At the PBEsol level, monoclinic Bi3 Sb1 Se3 Te3 in Cm shows a unit cell volume (20 atoms) of 606.9 Å³ and a volume per atom of 30.34 Å³. At the PBE level, Sc2Li2Sn in P4/mbm shows a unit cell volume of 202.0 Å³ and a number of formula units Z of 2. At the PBE level, HgIn in P-6m2 shows a unit cell volume (2 atoms) of 54.30 Å³. According to r2SCAN, V2Au6AlC in P2/m has a unit cell volume of 305.4 Å³, a number of atoms in the cell of 20 and a volume per atom of 15.27 Å³. According to r2SCAN, Ca2MoCu in P2/m has a unit cell volume (80 atoms) of 2188 Å³. According to MACE-MPA-0 (machine-learned potential), hexagonal Cu1 Mn1 P1 in P-62m (remark: doubtful: it relaxed to a cell whose proportions differ from the given one's by over 8%) has a unit cell volume (Z = 3) of 113.1 Å³. At the rev-vdW-DF2 level, Hf6CNO in P312 shows a unit cell volume of 138.6 Å³ and a number of atoms in the cell of 9. At the HSE06 level, tetragonal Ir2 Pd1 Si2 in P4/mbm shows a unit cell volume of 135.6 Å³ and a number of formula units Z of 2. At the r²SCAN+rVV10 level, orthorhombic As1 Cs2 Pd1 in Cmcm shows a unit cell volume of 532.6 Å³ and a number of atoms in the cell of 16. At the r2SCAN level, hexagonal O9 Rb2 Si4 in P6_3/m shows a unit cell volume of 376.2 Å³ and a number of atoms in the cell of 30. According to r2SCAN, orthorhombic Al3 Hf1 Ni1 Rh2 Ti2 in Amm2 has a unit cell volume of 274.0 Å³ and a number of formula units Z of 2. According to EAM (force field), monoclinic Pt1 W3 in P2/m has a unit cell volume of 129.6 Å³ and a number of formula units Z of 2. At the r2SCAN level, trigonal Ba2 O6 Os1 in P-3m1 shows a unit cell volume of 128.6 Å³ and a number of atoms in the cell of 9. According to r2SCAN, orthorhombic Ge1 Ti2 Zn5 in Pbam has a unit cell volume of 233.4 Å³ and a number of atoms in the cell of 16. According to GFN1-xTB (tight binding), orthorhombic C1 Ge1 Si2 in I2_12_12_1 has a unit cell volume of 266.2 Å³, a number of atoms in the cell of 16 and a volume per atom of 16.64 Å³. At the PBE level, rhombohedral Au6 Ge2 K4 Ni1 in R-3m shows a unit cell volume (hexagonal axes) of 1028 Å³ and a number of atoms in the cell of 39. At the r2SCAN level, stannite Cu2ZnGeSe4 shows a unit cell volume (Z = 2) of 348.5 Å³ and a volume per atom of 21.78 Å³. According to PBEsol, KSr3Ge4 in Pmm2 has a unit cell volume of 228.8 Å³ and a number of formula units Z of 1. At the r2SCAN level, Sn3Si7 in R3m shows a unit cell volume (hexagonal axes) of 728.0 Å³ and a number of atoms in the cell of 30. At the PBEsol level, ThWB4 in Cmmm shows a unit cell volume (24 atoms) of 267.2 Å³. At the r²SCAN+rVV10 level, NaLaAuBi in F-43m shows a unit cell volume (Z = 4) of 435.4 Å³. According to EAM (force field), cubic Au1 Mg2 Ni1 in Fm-3m has a unit cell volume (16 atoms) of 288.6 Å³ and a volume per atom of 18.04 Å³. According to r2SCAN, monoclinic CmBO3 in P2_1 has a unit cell volume (10 atoms) of 123.2 Å³. According to r2SCAN, orthorhombic C1 Hf3 Si1 Ta1 in Aem2 has a unit cell volume of 383.1 Å³ and a number of atoms in the cell of 24.